At the r2SCAN+SOC level, n-type carriers in rhombohedral perovskite caesium germanium bromide shows a highest power factor normalised by the relaxation time at 300 K with a Seebeck coefficient of magnitude no less than 100 microvolts per K of 5.3 ×10¹⁰ W/(m K² s) and a highest power factor normalised by the relaxation time at 600 K with a Seebeck coefficient of magnitude no less than 100 microvolts per K of 40 ×10¹⁰ W/(m K² s).
At the rev-vdW-DF2 level, W₃VS₇Te (space group P3m1) (spins alternating (0001) planes) shows a net magnetization of 0.00 Bohr magnetons per atom.
According to DFT-HSE06, rutile MoO2 (space group P42/mnm) (-1.5% biaxial strain in the (110) plane) has a calculated band gap of 0.00 eV.
According to perturbation theory (r2SCAN), B8 magnesium telluride has a clamped-ion permittivity ε∞ used for AMSET transport calculations of 7.6.
At the r2SCAN+rVV10 level, MoReS4 (space group P21/m) shows a DOS within ~0.4 eV of EF of 0.269 states/eV per atom.
According to DFT-r2SCAN, a configurationally random alloy of MgₓY₁₋ₓS (x = 0.233) (space group Fm3̄m) has a mixing energy of 46.2 meV per atom, a regular solution parameter Ω of 0.517 eV per shared site, a volumetric mass density of 4.29 g/cc and a departure of the cell volume from Vegard's law (positive if larger) of 1.2 %.
At the r2SCAN+SOC level, n-type carriers in anatase-type tantalum oxide nitride shows a thermopower at 900 K for a doping level of 1e+18 cm⁻³ of -568 μV K⁻¹, a thermopower at 900 K for a doping level of 1e+19 cm⁻³ of -370 μV K⁻¹ and a thermopower at 900 K for a doping level of 1e+20 cm⁻³ of -183 μV K⁻¹.
According to DFT-r2SCAN, AlCmO₃ (space group R3̄c) has an unsigned quadrupole coupling constant (QCC) of O of 1.27 MHz and a highest nuclear quadrupole resonance frequency of oxygen of 0.358 MHz.
According to DFT-HSE06, Ca₃BeN₂O (space group P4/mmm) has a calculated smallest valence-to-conduction band gap at the same k-point of 2.370 eV, a harmonic mean of the directional hole effective masses of 0.727 m₀, a shear modulus (VRH average) of 49.43 GPa, a Young's modulus (Voigt–Reuss–Hill average) of 127.0 GPa, an elastic constant C11 of 193.0 GPa and an elastic constant C12 of 38.79 GPa.
According to DFT-r2SCAN, SrLaAgS3 (space group Pnma) has an E_f of -1.90 eV/atom.
At the a dielectric-dependent hybrid+SOC level, the interface of β-AlₓIn₁₋ₓGaO₃ (x = 0.5) with β-Ga₂O₃ grown on β-Al₀.₅In₀.₅GaO₃(010) (remark: this method failed a lab check: barrier for holes) shows a VBO (β-Al₀.₅In₀.₅GaO₃ relative to β-Ga₂O₃) of 0.131 eV.
At the DFT-HSE06 level, Cs₂Sr₃I₈ (space group C2/m) shows a calculated band gap of 5.02 eV.
At the DFT-HSE06 level, CH₆F₆N₃P (space group R3̄m) shows a calculated band gap of 7.09 eV.
At the r2SCAN+rVV10 level, a cubic TiN(100)/cubic LuNiSb(110) stack shows a minimum atom–atom distance between film and substrate of 2.41 angstrom and an interface dipole potential step ΔV of -1.03 eV.
According to r2SCAN+rVV10, bilayer NbSe2 has an out-of-plane interlayer force constant per unit area of 72.0 GPa/nm, a ks of 22.8 GPa/nm and a vertical gap between the layers' outermost atomic centres of 3.03 angstrom.
According to DFT-r2SCAN, ZrAuAl (space group P-62m) has a CIE 1976 lightness of 77, a CIELAB a* of 2, a b* value of -4 and a CIELAB chroma C* of 5.